{"compound": "Fr4NaAg3S4", "space_group": "C2/m", "method": "DFT-r2SCAN", "cell volume (Z = 2) [Å³]": 856.6}